DFT results

With r2SCAN+rVV10, we obtain for AcIF<sub>2</sub> [P-3m1, No. 164] a m<sub>e</sub>* of 0.79 m_0. Calculations on BaAu<sub>2</sub>SiSe<sub>4</sub> [I222, No. 23] with r2SCAN+rVV10 yield a m<sub>e</sub>* of 0.27 m_0. With r2SCAN+rVV10, we obtain for C<sub>14</sub>H<sub>19</sub>N<sub>3</sub> [P2<sub>1</sub>, No. 4] a m<sub>e</sub>* of 2.90 m_0. Calculations on C<sub>10</sub>H<sub>10</sub>FeN<sub>4</sub>O<sub>10</sub> [P-1, No. 2] (at 4.5 gigapascals) with DFT-HSE06 yield a m<sub>e</sub>* of 2.22 m_0. Calculations on NH<sub>4</sub>PbCl<sub>3</sub> [R3, No. 146] with DFT-r2SCAN yield a m<sub>e</sub>* of 0.57 m_0. With r2SCAN+rVV10, we obtain for Rb<sub>6</sub>Sn<sub>5</sub>I<sub>6</sub>F<sub>10</sub> [C2/m, No. 12] a m<sub>e</sub>* of 0.28 m_0. Calculations on TlPaO<sub>3</sub> [Pm-3m, No. 221] with HSE06 with spin-orbit coupling where it matters, over all directions yield a m<sub>e</sub>* of 1.46 m_0. Calculations on cobalt trifluoride (CoF<sub>3</sub>) [C2/c, No. 15] with r2SCAN+U yield a m<sub>e</sub>* of 19.00 m_0. With DFT-r2SCAN, we obtain for Y<sub>2</sub>PtZnO<sub>6</sub> [R-3, No. 148] a m<sub>e</sub>* of 1.74 m_0. With DFT-PBEsol, we obtain for AlB<sub>4</sub>P<sub>5</sub> [Imm2, No. 44] (remark: doubtful: the gap is so narrow that the bands may be inverted) a m<sub>e</sub>* of 0.30 m_0. With r2SCAN+rVV10, we obtain for Er7FeI12 [R-3] a m<sub>e</sub>* of 4.10 m_0. With DFT-PBEsol, we obtain for RbCdInCl<sub>6</sub> [P312, No. 149] a m<sub>e</sub>* of 0.61 m_0. Calculations on In<sub>5</sub>Ga<sub>2</sub>ScN<sub>8</sub> [P3m1, No. 156] with DFT-PBEsol yield a m<sub>e</sub>* of 0.08 m_0.